* Ca2PtAuN in P4/mmm, tetragonal: DFT (r2SCAN) bulk modulus B_0 86 GPa
* HfTiNbC3 in Imm2: DFT-PBEsol bulk modulus B_0 278 GPa
* CuPb2 in Fm-3m, cubic: DFT-PBEsol bulk modulus B_0 59 GPa
* InVCl3 in R-3, rhombohedral: r2SCAN+rVV10 bulk modulus B_0 18 GPa
* Ca2MgCu4Si3 in P-4m2, tetragonal: DFT (r2SCAN) bulk modulus B_0 87 GPa
* BaAuGa3 in I4mm, tetragonal: DFT (r2SCAN) bulk modulus B_0 62 GPa
* RbCsCaH4 in I4mm, tetragonal: DFT-PBEsol bulk modulus B_0 18 GPa
* RbSbSe2 in P-1, triclinic: r2SCAN+rVV10 bulk modulus B_0 19 GPa